First-principles data

PBEsol predicts that MgHfF₆ (Fm-3m) has a unit-cell volume (Z = 4) of 504.6 Å³.

PET-MAD-S 1.6 (machine-learned potential) gives NaGa₃Al (P6/mmm) a unit-cell volume of 194.5 Å³ and a number of formula units Z of 2.

PBEsol gives CuIn₂PS₂ (I-4m2) a unit-cell volume of 267.5 Å³ and a number of formula units Z of 2.

r2SCAN-L predicts that ScTiN (P3m1) has a unit-cell volume of 42.24 Å³ and a number of formula units Z of 1.

SevenNet-l3i5 (machine-learned potential) predicts that Fe₂CoNi₈ (C2/m) has a unit-cell volume (22 atoms) of 239.3 Å³.

r2SCAN+rVV10 predicts that La4O4N (R-3m) has a unit-cell volume (hexagonal axes) of 459.8 Å³, a number of formula units Z of 3 and a volume per atom of 17.03 Å³.

HSE06 gives KMg₄Bi₃ (R-3m) a unit-cell volume (hexagonal axes, 24 atoms) of 775.0 Å³ and a volume per atom of 32.29 Å³.

r2SCAN predicts that Na2Ca8O9 (R-3m) has a unit-cell volume (hexagonal axes, Z = 3) of 782.6 Å³ and a volume per atom of 13.73 Å³.

r2SCAN+D4 predicts that Ta₂MoTe₆ (C2/m) has a unit-cell volume (Z = 2) of 492.5 Å³ and a volume per atom of 27.36 Å³.

MACE-MPA-0 (machine-learned potential) gives AgCd2InS4 (Cm) a unit-cell volume of 414.0 Å³, a number of formula units Z of 2 and a volume per atom of 25.87 Å³.

GFN1-xTB (tight binding) predicts that GeSi₃C₄ (R3m) (remark: doubtful: it relaxed to a cell whose proportions differ from the given one's by over 8%) has a unit-cell volume (hexagonal axes) of 296.7 Å³, a number of formula units Z of 3 and a volume per atom of 12.36 Å³.

AM05 gives NbPtAg₄ (F-43m) a unit-cell volume of 399.4 Å³, a number of atoms in the cell of 24 and a volume per atom of 16.64 Å³.